compound; space group; case; method; γ [mJ/(mol K²)]
ZnNi5; Cmmm; +3% uniaxial strain along [100], other dimensions held; PBEsol+DMFT; 71.46
VWS3Se; P3m1; on the lattice of TaWS3Se; PBEsol+DMFT; 14.784